andalusite (Al₂SiO₅), p-type conduction / r2SCAN + spin-orbit coupling / thermopower at 600 K for a doping level of 1e+18 cm⁻³ 777 uV/K / thermopower at 600 K for a doping level of 1e+19 cm⁻³ 579 uV/K / thermopower at 600 K for a doping level of 1e+20 cm⁻³ 382 uV/K / thermopower at 600 K for a doping level of 1e+21 cm⁻³ 191 uV/K
Ba₃SrO₄ [#65], p-type conduction / r2SCAN + spin-orbit coupling / thermopower at 600 K for a doping level of 1e+18 cm⁻³ 712 uV/K / thermopower at 600 K for a doping level of 1e+19 cm⁻³ 515 uV/K / thermopower at 600 K for a doping level of 1e+20 cm⁻³ 322 uV/K / thermopower at 600 K for a doping level of 1e+21 cm⁻³ 161 uV/K
CdAlBiTe [#160], p-type conduction / r2SCAN + spin-orbit coupling (remark: The undoped crystal's own electrons and holes change the coefficient by 10 μV/K or more up to 10¹⁸ per cm³ at 300 K, up to 10¹⁹ at 600 K and up to 10¹⁹ at 900 K, and the second set's often at heavier doping and lower temperature too. Those values, of which some even have their sign reversed, hang on the gap, and on giving electrons and holes the same relaxation time. r2SCAN can close a real gap. HSE06 gives these bands a gap of 0.08 eV) / thermopower at 600 K for a doping level of 1e+18 cm⁻³ 8 uV/K / thermopower at 600 K for a doping level of 1e+19 cm⁻³ 167 uV/K / thermopower at 600 K for a doping level of 1e+20 cm⁻³ 110 uV/K
AlSe [#194], p-type conduction / r2SCAN + spin-orbit coupling / thermopower at 600 K for a doping level of 1e+18 cm⁻³ 593 uV/K / thermopower at 600 K for a doping level of 1e+19 cm⁻³ 395 uV/K / thermopower at 600 K for a doping level of 1e+20 cm⁻³ 201 uV/K